First-principles data

formula & space group & method & lightness (L*) & a* & b* & chroma C* \\
\hline
tetragonal PtPdSr4 & #141 & r2SCAN meta-GGA & 87 & -12 & 27 & 30 \\
monoclinic Al4Ga3Ti2 & #12 & r2SCAN meta-GGA & 81 & 1 & 2 & 2 \\
trigonal Au2CeNaP2 & #164 & r2SCAN meta-GGA & 72 & -1 & 2 & 2 \\
CaNi6Sn6 & Immm & r2SCAN meta-GGA & 74 & 1 & -1 & 1 \\
tetragonal Mg8Sb & #139 & r2SCAN meta-GGA & 92 & 1 & 2 & 2 \\
SrAu4Sn6 & I-42m & r2SCAN meta-GGA & 86 & 0.00 & 2 & 2 \\
tetragonal Ga2Ag2Mg & #139 & r2SCAN meta-GGA & 89 & 1 & -2 & 2 \\
cubic NiGe2 (nickel digermanide) & #225 & r2SCAN meta-GGA & 84 & -7 & 4 & 8 \\
cubic Ti2NiS4 & #227 & r2SCAN meta-GGA & 66 & 7 & -1 & 8 \\
orthorhombic V3Nb3Sb2 & #25 & r2SCAN meta-GGA & 82 & 0.00 & 3 & 3 \\
orthorhombic AgCaO2 & #67 & r2SCAN meta-GGA & 69 & 6 & 10 & 12 \\
tetragonal InTiY2N & #123 & r2SCAN meta-GGA & 74 & 3 & 2 & 3 \\
BaCu5P3 & Cmcm & r2SCAN meta-GGA & 68 & -2 & -5 & 5 \\
PrNiIn & P-62m & r2SCAN meta-GGA & 80 & 1 & 3 & 3 \\
BaLaNi4Si2 & P-6m2 & r2SCAN meta-GGA & 76 & 2 & 6 & 6 \\
hexagonal CoMnSi & #189 & r2SCAN meta-GGA & 80 & -3 & -3 & 4 \\